Cs₃Bi₂F₉ (space group P321) by r2SCAN meta-GGA -> mean Bader atomic volume of cesium 38.4 Å³, mean Bader atomic volume of bismuth 18.4 Å³, mean Bader atomic volume of fluorine 18.3 Å³
Y₂Rh₅InSi₂ (space group P4/mbm) by r2SCAN meta-GGA -> mean Bader atomic volume of yttrium 14.0 Å³, mean Bader atomic volume of rhodium 19.7 Å³, mean Bader atomic volume of indium 18.0 Å³, mean Bader atomic volume of silicon 11.0 Å³
Fe₆CoIr (space group P4/mmm) by r2SCAN meta-GGA -> mean Bader atomic volume of iron 11.0 Å³, mean Bader atomic volume of cobalt 12.2 Å³, mean Bader atomic volume of iridium 18.6 Å³
NiSO₃·6H₂O (space group R3) by r2SCAN+U+rVV10 -> mean Bader atomic volume of nickel 9.0 Å³, mean Bader atomic volume of hydrogen 1.7 Å³, mean Bader atomic volume of sulfur 15.7 Å³, mean Bader atomic volume of oxygen 16.8 Å³
Cs₆IBr₅ (space group C2/m) by r2SCAN+rVV10 -> mean Bader atomic volume of cesium 41.3 Å³, mean Bader atomic volume of iodine 61.4 Å³, mean Bader atomic volume of bromine 49.1 Å³
Ni₅Cu₃Zn₃ (space group P1) by r2SCAN meta-GGA -> mean Bader atomic volume of nickel 11.5 Å³, mean Bader atomic volume of copper 11.4 Å³, mean Bader atomic volume of zinc 11.2 Å³
Cs₂CdCrCl₆ (space group I4/mmm) by r2SCAN+U+rVV10 -> mean Bader atomic volume of cesium 35.6 Å³, mean Bader atomic volume of cadmium 15.7 Å³, mean Bader atomic volume of chromium 11.5 Å³, mean Bader atomic volume of chlorine 29.2 Å³
SrMg₂Bi₂ (space group I4/mmm) by r2SCAN+rVV10 -> mean Bader atomic volume of strontium 23.3 Å³, mean Bader atomic volume of magnesium 7.9 Å³, mean Bader atomic volume of bismuth 57.0 Å³
CuMn₁₀N₈ (space group C2/m) by r2SCAN meta-GGA -> mean Bader atomic volume of copper 11.9 Å³, mean Bader atomic volume of manganese 10.0 Å³, mean Bader atomic volume of nitrogen 10.6 Å³
LaPtZn₃ (space group Cmcm) by r2SCAN meta-GGA -> mean Bader atomic volume of lanthanum 22.2 Å³, mean Bader atomic volume of platinum 25.9 Å³, mean Bader atomic volume of zinc 16.4 Å³
C2H5Cd2N5O8S2 (space group P-1) by r2SCAN+rVV10 -> mean Bader atomic volume of cadmium 14.5 Å³, mean Bader atomic volume of carbon 4.8 Å³, mean Bader atomic volume of oxygen 14.6 Å³, mean Bader atomic volume of nitrogen 14.2 Å³, mean Bader atomic volume of hydrogen 2.8 Å³, mean Bader atomic volume of sulfur 3.5 Å³
C₉H₁₄O₃ (space group P1̄) by r2SCAN+rVV10 -> mean Bader atomic volume of carbon 10.1 Å³, mean Bader atomic volume of hydrogen 5.8 Å³, mean Bader atomic volume of oxygen 16.0 Å³
SrCaZn₁₀ (space group Pmmm) by r2SCAN meta-GGA -> mean Bader atomic volume of strontium 18.6 Å³, mean Bader atomic volume of calcium 14.3 Å³, mean Bader atomic volume of zinc 17.9 Å³
NaSmSe2 (space group R-3m) by r2SCAN+rVV10 -> mean Bader atomic volume of sodium 9.6 Å³, mean Bader atomic volume of samarium 18.4 Å³, mean Bader atomic volume of selenium 38.3 Å³
Ir₂B (space group P6₃/mmc) by r2SCAN meta-GGA -> mean Bader atomic volume of iridium 14.9 Å³, mean Bader atomic volume of boron 5.6 Å³
Li₄Mn₃Fe₃Te₂O₁₆ (space group Cm) by r2SCAN+U -> mean Bader atomic volume of lithium 3.2 Å³, mean Bader atomic volume of manganese 8.3 Å³, mean Bader atomic volume of iron 8.4 Å³, mean Bader atomic volume of tellurium 8.9 Å³, mean Bader atomic volume of oxygen 13.7 Å³
La₃RhGa (space group C2/m) by r2SCAN meta-GGA -> mean Bader atomic volume of lanthanum 28.1 Å³, mean Bader atomic volume of rhodium 28.3 Å³, mean Bader atomic volume of gallium 32.4 Å³
Ag₂MnHCl₆ (space group Pnnm) by r2SCAN+U -> mean Bader atomic volume of silver 19.1 Å³, mean Bader atomic volume of manganese 11.1 Å³, mean Bader atomic volume of hydrogen 2.7 Å³, mean Bader atomic volume of chlorine 27.7 Å³
Hf₂ZnAl₃ (space group R3̄m) by r2SCAN meta-GGA -> mean Bader atomic volume of hafnium 17.3 Å³, mean Bader atomic volume of zinc 19.8 Å³, mean Bader atomic volume of aluminum 15.4 Å³
Na₄ScNp₃N₈ (space group C2/m) by r2SCAN meta-GGA -> mean Bader atomic volume of sodium 8.8 Å³, mean Bader atomic volume of scandium 9.6 Å³, mean Bader atomic volume of neptunium 15.7 Å³, mean Bader atomic volume of nitrogen 16.6 Å³
BaAlNpO₆ (space group P312) by r2SCAN meta-GGA -> mean Bader atomic volume of barium 25.9 Å³, mean Bader atomic volume of aluminum 3.2 Å³, mean Bader atomic volume of neptunium 13.4 Å³, mean Bader atomic volume of oxygen 15.9 Å³
NaMnP (space group P4/nmm) by r2SCAN meta-GGA -> mean Bader atomic volume of sodium 9.8 Å³, mean Bader atomic volume of manganese 13.1 Å³, mean Bader atomic volume of phosphorus 33.2 Å³
ZrAu₆In (space group C2/m) by r2SCAN meta-GGA -> mean Bader atomic volume of zirconium 12.9 Å³, mean Bader atomic volume of gold 19.7 Å³, mean Bader atomic volume of indium 15.7 Å³
KAmW2O8 (space group C2/m) by r2SCAN meta-GGA -> mean Bader atomic volume of potassium 18.8 Å³, mean Bader atomic volume of americium 17.0 Å³, mean Bader atomic volume of tungsten 9.1 Å³, mean Bader atomic volume of oxygen 14.0 Å³
Y₅In₃ (space group I4/mcm) by r2SCAN meta-GGA -> mean Bader atomic volume of yttrium 20.3 Å³, mean Bader atomic volume of indium 42.4 Å³
C₁₃H₁₃NO₄ (space group P1̄) by r2SCAN+rVV10 -> mean Bader atomic volume of carbon 9.4 Å³, mean Bader atomic volume of hydrogen 5.1 Å³, mean Bader atomic volume of oxygen 16.5 Å³, mean Bader atomic volume of nitrogen 13.0 Å³
YRu4Sn6 (space group I-42m) by r2SCAN meta-GGA -> mean Bader atomic volume of yttrium 16.9 Å³, mean Bader atomic volume of ruthenium 19.9 Å³, mean Bader atomic volume of tin 22.4 Å³
α-PbGe₄O₉ by r2SCAN meta-GGA -> mean Bader atomic volume of lead 23.2 Å³, mean Bader atomic volume of germanium 7.0 Å³, mean Bader atomic volume of oxygen 14.2 Å³
TlFeF3 (space group Cmmm) by r2SCAN+U -> mean Bader atomic volume of thallium 24.8 Å³, mean Bader atomic volume of iron 9.4 Å³, mean Bader atomic volume of fluorine 13.0 Å³
C₁₀H₉NO₆ (space group P1̄) by r2SCAN+rVV10 -> mean Bader atomic volume of carbon 8.7 Å³, mean Bader atomic volume of hydrogen 5.7 Å³, mean Bader atomic volume of oxygen 15.3 Å³, mean Bader atomic volume of nitrogen 7.2 Å³
Mn4Al11 (space group P-1) by r2SCAN meta-GGA -> mean Bader atomic volume of manganese 22.3 Å³, mean Bader atomic volume of aluminum 11.3 Å³
Sc₄RuRh₂ (space group R3̄m) by r2SCAN meta-GGA -> mean Bader atomic volume of scandium 11.6 Å³, mean Bader atomic volume of ruthenium 22.7 Å³, mean Bader atomic volume of rhodium 30.3 Å³